Calculations on Pd3Ge (Pm-3m) with PET-MAD-S 1.6 (machine-learned potential) yield an average volume per atom of 15 Å3/atom.
Calculations on Y2Pd5Ga (I4mm) with DFT-r2SCAN yield an average partial charge on yttrium by Bader partitioning of 1.75 e, an average partial charge on palladium by Bader partitioning of -0.70 e and an average partial charge on gallium by Bader partitioning of -0.01 e.
Calculations on Cs3Sm2BiTe6 (C2/m) with r²SCAN+rVV10 yield a minimum Bi–Te interatomic distance of 3.16 angstrom, a minimum Sm–Te interatomic distance of 3.16 angstrom and a minimum Cs–Te interatomic distance of 3.78 angstrom.
With DFT-r2SCAN, we obtain for high-pressure clinoenstatite (MgSiO3) an axial strain ε_a (%) at a volume strain of 1% of 0.38, a percentage b-axis strain at 1% volumetric strain of 0.39 and a percent expansion of the c axis for 1% volume expansion of 0.33.
With DFT-r2SCAN, we obtain for CuCr5Se8 (F-43m) an averaged Cu self-IFC of 71 N/m, an averaged Cr self-IFC of 145 N/m and an averaged Se self-IFC of 123 N/m.
Calculations on ZnInGa3 (I4mm) with DFT-r2SCAN yield a partial DOS of Zn 3d states at E_F per eV and Zn atom of 0.011, a partial DOS of In 5s states at E_F per eV and In atom of 0.19, a partial DOS of In 5p states at E_F per eV and In atom of 0.21, a partial DOS of Ga 4s states at E_F per eV and Ga atom of 0.079 and a partial DOS of Ga 4p states at E_F per eV and Ga atom of 0.27.
Calculations on double perovskite NaCa2IO6 with DFT-r2SCAN yield a computed band-gap energy of 3.7 eV.
Calculations on TlPbI3 (Cmcm) with r²SCAN+rVV10 yield an energy above the convex hull of 0.0 meV/atom, a cohesion energy of 2.70 eV atom⁻¹, a density of 6.48 g/cm^3 and a SOC-corrected formation energy of -0.647 eV atom⁻¹. As measured, it has a density of 6.44 g/cm³ (X-ray density from unit cell).
With r²SCAN+rVV10, we obtain for CsRbHBr3 (Cmcm) a density of states effective mass for electrons of 0.41 mₑ, an effective density of states in the conduction band at 300 K of 6.7e+18 cm⁻³, a gap to the next-higher conduction band of 0.83 eV, an effective mass (holes) of 4.4 mₑ, a m_h* (DOS) of 7.8 mₑ and an effective density of states at the valence band edge at 300 K of 5.5e+20 cm⁻³.
Calculations on RbAuPaTe3 (Cmcm) with DFT-HSE06 yield a computed band-gap energy of 1.7 eV.
Calculations on K8BaTe6 (I-42m) with r²SCAN+rVV10 yield an average volume per atom of 38 Å3/atom.
With DFT-r2SCAN, we obtain for Ti4Mn3Pt (Pmmm) an optical dielectric constant (real part, 633 nm) of 3.6 and a dielectric loss factor ε″ at 633 nm wavelength of 25.
With r²SCAN+rVV10, we obtain for Ba2IrNSe (P4/mmm) a plasma energy of 3.86 eV, an RMS Fermi velocity of 9.66 ×10⁵ m/s, a product of resistivity and mean free path of 31.9 ×10⁻¹⁶ Ω m², a smallest intraband plasma frequency of 0.38 eV, a largest intraband plasma frequency of 6.67 eV and a resistivity × MFP along the best axis of 10.7 ×10⁻¹⁶ Ω m².
With r²SCAN+rVV10, we obtain for CaPb5Br12 (C2/m) a computed E_g^SOC of 2.46 eV.
With DFT-HSE06, we obtain for SnTa(PO4)3 (R3c) a computed band-gap energy of 5.6 eV.
Calculations on LaWO4 (C2/c) with DFT-r2SCAN yield a density of states N(E) averaged over approximately E_F ± 0.4 eV of 0.409 states/eV per atom.
Calculations on Ga3Se2S (P3m1) with rev-vdW-DF2 (remark: without LO-TO splitting) yield a highest optical phonon frequency at Γ of 330 cm-1.
With DFT-r2SCAN, we obtain for Tb2OSeF2 (P63/m) (at 600 K) a 100 × F_cubic/F_harmonic at classical thermal displacements of 22, a % of heat-carrying phonon scattering from 4ph processes of 9 and a coherence contribution to lattice thermal conductivity in percent of 22.
With DFT-r2SCAN, we obtain for CaAg2RuF8 (P2/m) an average volume per atom of 14 Å3/atom.
With r²SCAN+rVV10, we obtain for the orthorhombic lanthanum yttrium oxide (100)/orthorhombic tin monosulfide (100) interface a W_sep of 0.70 J m-2, a minimum distance across the interface d_min of 2.20 angstrom and an interfacial dipole energy of -0.89 eV.
With DFT-r2SCAN, we obtain for V3CrMn (Cmcm) a log-log slope of magnetic moment versus volume of 5.86.
Calculations on ZnGaAsS (R3m) (+0.75% biaxial strain in the (0001) plane) with DFT-r2SCAN yield an average volume per atom of 22 Å3/atom.
With HSEsol, we obtain for Y_i^0 in Y3ZrO (Pm-3m) (40-atom cell) a density of states N(E) averaged over approximately E_F ± 0.4 eV of 0.864 states/eV per atom.
With DFT-r2SCAN, we obtain for Pt2PdAl (P4/mbm) an absorptive part of the interband relative permittivity at 0.5 eV of 45, an absorptive part of the interband relative permittivity at 0.75 eV of 41, an absorptive part of the interband relative permittivity at 1 eV of 32, an absorptive part of the interband relative permittivity at 1.25 eV of 36, an absorptive part of the interband relative permittivity at 1.5 eV of 28 and an absorptive part of the interband relative permittivity at 2 eV of 24.